r2SCAN meta-GGA gives PuOF2 (C2/c, no. 15) a cell volume of 258.7 Å³ and a number of atoms in the cell of 16.

GAM predicts that L10 IrV has a cell volume of 27.57 Å³ and a number of formula units Z of 1.

r2SCAN meta-GGA gives AlN (Fm-3m, no. 225) a cell volume of 65.84 Å³, a number of formula units Z of 4 and a volume per atom of 8.230 Å³.

DFT (PBE) predicts that NbTaAsP (Imm2, no. 44) has a cell volume of 134.5 Å³ and a number of formula units Z of 2.

PET-OMat-S (machine-learned potential) gives Pb5Se4Te (R-3m, no. 166) a cell volume (hexagonal axes) of 932.4 Å³ and a number of formula units Z of 3.

r2SCAN meta-GGA predicts that AlScBi2O6 (R3, no. 146) has a cell volume (hexagonal axes, 30 atoms) of 372.9 Å³.

r2SCAN meta-GGA predicts that ScAgNa2F6 (Fm-3m, no. 225) has a cell volume of 650.0 Å³ and a number of atoms in the cell of 40.

DFT (PBE) gives LaSb2 (Cmce, no. 64) a cell volume (Z = 8) of 746.2 Å³.

DFT (PBEsol) gives Pb2SSe (P4/mmm, no. 123) a cell volume of 108.3 Å³ and a number of formula units Z of 1.

rigid-ion Morse (force field) gives GdCuO2 (P63/mmc) (remark: doubtful: it relaxed to a cell whose proportions differ from the given one's by over 8%) a cell volume (Z = 2) of 126.7 Å³.

r2SCAN meta-GGA predicts that Ni4ScLa3 (Pm, no. 6) has a cell volume (Z = 1) of 166.6 Å³ and a volume per atom of 20.83 Å³.

r2SCAN meta-GGA predicts that half-Heusler MgLiP (F-43m, no. 216) has a cell volume (Z = 4) of 215.3 Å³.

DFT (PBEsol) gives Cu3NiYLu5 (P4mm, no. 99) a cell volume (Z = 1) of 203.8 Å³.

r2SCAN meta-GGA predicts that ordered Mg0.5Cd0.5Zr8C4Te3 (Pm, no. 6) has a cell volume of 1758 Å³ and a number of atoms in the cell of 96.

MACE-MPA-0 (machine-learned potential) gives AlGaO3 (Cm, no. 8) a cell volume (20 atoms) of 205.6 Å³ and a volume per atom of 10.28 Å³.

DFT (PBEsol) gives ordered ZnSi0.25Ge0.75As2 (C2, no. 5) a cell volume of 713.4 Å³ and a number of atoms in the cell of 32.